{"compound": "Cd4MgSeTe4", "space_group": "P1", "method": "HSE", "unit cell volume [Å³]": 335.6, "number of atoms in the cell": 10, "volume per atom [Å³]": 33.56}
{"compound": "rhombohedral cesium dichloroiodide (CsICl₂)", "space_group": "No. 166", "method": "r²SCAN", "unit cell volume (hexagonal axes) [Å³]": 435.2, "number of atoms in the cell": 12, "volume per atom [Å³]": 36.27}
{"compound": "BaSrZr2O6", "space_group": "Cmmm", "method": "GGA-PBEsol", "unit cell volume [Å³]": 285.2, "number of formula units Z": 2, "volume per atom [Å³]": 14.26}
{"compound": "cubic nickel dioxide (NiO₂)", "space_group": "No. 227", "method": "r2SCAN+U", "unit cell volume (Z = 16) [Å³]": 480.5}
{"compound": "Hg3Ta2(SO4)F10", "space_group": "Fdd2", "method": "r2SCAN+rVV10", "unit cell volume [Å³]": 2490, "number of atoms in the cell": 160}
{"compound": "MoFe4Au", "space_group": "F-43m", "method": "EAM (force field)", "unit cell volume (Z = 4) [Å³]": 316.5, "volume per atom [Å³]": 13.19}
{"compound": "orthorhombic Zr₂Ge", "space_group": "No. 62", "method": "r²SCAN", "unit cell volume (12 atoms) [Å³]": 245.2}
{"compound": "tetragonal CdZn₃Se₄", "space_group": "No. 115", "method": "GGA-PBEsol", "unit cell volume [Å³]": 190.1, "number of formula units Z": 1, "volume per atom [Å³]": 23.77}
{"compound": "trigonal YAcCF₂", "space_group": "No. 156", "method": "r2SCAN+rVV10", "unit cell volume [Å³]": 86.60, "number of formula units Z": 1, "volume per atom [Å³]": 17.32}
{"compound": "orthorhombic Ca₂PdH₅", "space_group": "No. 71", "method": "r2SCAN+rVV10", "unit cell volume [Å³]": 174.1, "number of formula units Z": 2}
{"compound": "hexagonal Al₃P₃N₈", "space_group": "No. 174", "method": "LDA", "unit cell volume [Å³]": 148.5, "number of atoms in the cell": 14}
{"compound": "tetragonal BaPb₂IF₅", "space_group": "No. 129", "method": "r²SCAN", "unit cell volume [Å³]": 366.1, "number of formula units Z": 2}